DFT results

Formula & Space group & Theory & Result \\
\hline
Pt3Cd2 & P-3m1 & PET-MAD-S 1.6 (machine-learned potential) & volume of the conventional unit cell 83.99 Å³; number of atoms in the cell 5 \\
RuVO4 & P21/c & DFT (r2SCAN) & unit cell volume 241.2 Å³; number of formula units Z 4 \\